Simulation summary

Crystal	Space group	Functional	Eg (r2SCAN, no SOC) [eV]
Sc3AgRb2F12	R-3m, rhombohedral	r2SCAN	4.05
AuAg5F4	Cm, monoclinic	r2SCAN	1.15
GaLi4SbO6	C2, monoclinic	r2SCAN	4.54
PdBr3	C2/c, monoclinic	r2SCAN	0.49